Calculated properties

Task: estimate the r2SCAN+U result for Li2W(PO4)2 (space group P21/c).
Answer: effective density of states for holes at room temperature 1.9e+20 cm⁻³, VB1–VB2 splitting in the spin channel of the VBM 0.00 eV and energy separation between the spin-up and spin-down valence-band maxima 1.53 eV

Q: What does r2SCAN+U give for CoFe(PO₄)₂ (space group P1)?
A: The effective density of states for holes at room temperature is 2.6e+20 cm⁻³, the VB1–VB2 splitting in the spin channel of the VBM is 0.01 eV and the energy separation between the spin-up and spin-down valence-band maxima is 0.01 eV.

Q: What does r2SCAN+U+rVV10 give for KSn₂VF₈ (space group P-1)?
A: The effective density of states for holes at room temperature is 1.1e+21 cm⁻³, the VB1–VB2 splitting in the spin channel of the VBM is 0.17 eV and the energy separation between the spin-up and spin-down valence-band maxima is 0.49 eV.

Q: What does r2SCAN+U give for Mn4(PO4)3 (space group Cc)?
A: The effective density of states for holes at room temperature is 4.1e+20 cm⁻³, the VB1–VB2 splitting in the spin channel of the VBM is 0.00 eV and the energy separation between the spin-up and spin-down valence-band maxima is 1.14 eV.

Task: estimate the DFT-r2SCAN result for AcNpO₄ (space group C2/c).
Answer: effective density of states for holes at room temperature 3.5e+20 cm⁻³, VB1–VB2 splitting in the spin channel of the VBM 0.30 eV and energy separation between the spin-up and spin-down valence-band maxima 1.53 eV

Task: estimate the r2SCAN+U+rVV10 result for NiMn₂O₈ (space group P-3).
Answer: effective density of states for holes at room temperature 2.3e+20 cm⁻³, VB1–VB2 splitting in the spin channel of the VBM 0.15 eV and energy separation between the spin-up and spin-down valence-band maxima 0.38 eV

Task: estimate the r2SCAN+U result for Na2Co2MnO6 (space group C2/m).
Answer: effective density of states for holes at room temperature 4.1e+20 cm⁻³, VB1–VB2 splitting in the spin channel of the VBM 0.10 eV and energy separation between the spin-up and spin-down valence-band maxima 0.14 eV

Task: estimate the r2SCAN+U result for pyrochlore Tm₂Mn₂O₇.
Answer: effective density of states for holes at room temperature 2.1e+20 cm⁻³, VB1–VB2 splitting in the spin channel of the VBM 0.00 eV and energy separation between the spin-up and spin-down valence-band maxima 0.02 eV